First-principles data

Mo<sub>2</sub>PtPd<sub>6</sub> [C2/m, monoclinic] / EAM (force field) / unit cell volume: 276.2 Å³ / number of atoms in the cell: 18
Cd<sub>2</sub>AgAl [F-43m, cubic] / PBE / cell volume: 323.5 Å³ / number of formula units Z: 4
Sc2Ti2O7 [Fd-3m] / r2SCAN / cell volume V: 940.7 Å³ / number of atoms in the cell: 88 / volume per atom: 10.69 Å³
CaClI [C2/m, monoclinic] / PBEsol+D3 / cell volume V: 388.0 Å³ / number of formula units Z: 4 / volume per atom: 32.34 Å³
Pd<sub>2</sub>Si [Immm, orthorhombic] / r²SCAN+D3(BJ) / unit cell volume: 82.44 Å³ / number of formula units Z: 2
YPaC<sub>2</sub> [I4<sub>1</sub>/amd, tetragonal] / r2SCAN / unit cell volume (Z = 4): 266.6 Å³ / volume per atom: 16.66 Å³
defect chalcopyrite ZnGa2S4 [I-4] / optB88-vdW / conventional cell volume: 296.4 Å³ / number of formula units Z: 2
CaGe2O5 [Pbam] / r2SCAN / unit-cell volume (Z = 4): 347.2 Å³ / volume per atom: 10.85 Å³
Ge6SnSi [Pm] / r2SCAN / unit cell volume: 190.7 Å³ / number of formula units Z: 1 / volume per atom: 23.84 Å³
Sb<sub>2</sub>InSe<sub>4</sub>Cl [P-1, triclinic] / r2SCAN / volume of the conventional unit cell (8 atoms): 218.9 Å³ / volume per atom: 27.36 Å³
K<sub>5</sub>Na<sub>24</sub> [P-3m1, trigonal] / r2SCAN / unit cell volume (Z = 2): 2558 Å³
orthorhombic Bi<sub>2</sub>SiO<sub>5</sub> [Cmc2<sub>1</sub>, orthorhombic] / r2SCAN / volume of the conventional unit cell: 446.7 Å³ / number of formula units Z: 4